Computed values

Na6O5AsBr in F-43m | HSE | calculated Eg^dir 3.62 eV | calculated Eg (with SOC) 3.58 eV